compound & symmetry & system & theory & remark & relative energy vs. the P3m1 ordering with 25% heteroatomic pairs [meV per atom] \\
\hline
hexagonal MgZnSe$_2$ & P6$_3$mc & P3m1 order with 50% unlike pairs & DFT-LDA & doubtful: it includes the strain energy of another functional's geometry & 4.761 \\
InScN2 & P3m1 & P3m1 order with 12% unlike pairs & DFT (PBE) & doubtful: it includes the strain energy of another functional's geometry & -12.94 \\